DFT results

compound & symmetry & functional & Cr 3d PDOS at E$_{F}$ (states/eV/Cr atom) & B 2p PDOS at E$_{F}$ (states/eV/B atom) \\
\hline
dichromium boride & C2/m & r2SCAN & 0.93 & 0.050 \\